Simulation summary

With PBE, we obtain for Mn3AlC (Pm-3m) a mass per unit volume of 6.17 g/cm3, an energy above the convex hull of competing phases of -27 meV/atom, an E_coh per atom of 4.78 eV per atom and a Fermi-level density of states of 0.69 per eV per atom.